Simulation summary

[r²SCAN with HSE06 band edges] rock-salt magnesium selenide in #225: p-type pinning energy E_pin(p) − E_VBM = -0.13 eV, E_C − E_F at the n-type dopability limit = -0.33 eV
[r²SCAN with HSE06 band edges] K₃ErSi₃O₈(OH)₂ in #62 (remark: only lower bounds): p-type pinning energy E_pin(p) − E_VBM = 1.56 eV, E_C − E_F at the n-type dopability limit = 2.30 eV
[r²SCAN with HSE06 band edges] CdGaAsS in R3m: p-type pinning energy E_pin(p) − E_VBM = 0.06 eV, E_C − E_F at the n-type dopability limit = -0.51 eV
[r²SCAN with HSE06 band edges] B20 ruthenium monosilicide: p-type pinning energy E_pin(p) − E_VBM = -1.18 eV, E_C − E_F at the n-type dopability limit = -0.30 eV
[r²SCAN with HSE06 band edges] beta-magnesium molybdate: p-type pinning energy E_pin(p) − E_VBM = 1.34 eV